Calculated properties

Calculations on cesium hexachlorobismuthate(III) (space group Fm-3m) with r2SCAN+rVV10 yield a unit cell volume of 1622 Å³ and a number of atoms in the cell of 40.

Calculations on Zr2Nb2C3Cl2 (space group P-3m1) with r2SCAN+rVV10 yield a conventional cell volume (Z = 1) of 133.1 Å³.

Calculations on ScAl3N4 (space group P3m1) with PET-MAD-S 1.6 (machine-learned potential) yield a unit cell volume of 91.01 Å³ and a number of formula units Z of 1.

With DFT (r2SCAN), we obtain for sodium orthovanadate (space group I-42m) a cell volume (Z = 2) of 218.9 Å³.

Calculations on CsNaS (space group P4/nmm) with PET-OMAD-S+D3(BJ) (machine-learned potential) yield a volume of the conventional unit cell (Z = 2) of 164.7 Å³ and a volume per atom of 27.45 Å³.

Calculations on NbMoN2 (space group P-31m) with DFT (r2SCAN) yield a volume of the conventional unit cell of 124.7 Å³ and a number of atoms in the cell of 12.

Calculations on vacancy-ordered double perovskite cesium tellurium chloride with DFT-PBEsol yield a unit cell volume of 1136 Å³, a number of atoms in the cell of 36 and a volume per atom of 31.56 Å³.

Calculations on AcLaTl2Se4 (space group P2/m) with SG4 yield a cell volume V (8 atoms) of 254.0 Å³.

Calculations on MgCd2Hg2Te5 (space group Imm2) with r2SCAN50 yield a volume of the conventional unit cell of 678.8 Å³, a number of formula units Z of 2 and a volume per atom of 33.94 Å³.

With DFT-PBE, we obtain for chalcopyrite-type zinc germanium phosphide a unit cell volume of 328.2 Å³ and a number of atoms in the cell of 16.

With r2SCANh, we obtain for K15MgIn15SnO32 (space group Cm) a unit-cell volume (128 atoms) of 1839 Å³ and a volume per atom of 14.37 Å³.

With r2SCAN+rVV10, we obtain for Rh5As2 (space group P4/mmm) a volume of the unit cell of 101.6 Å³ and a number of atoms in the cell of 7.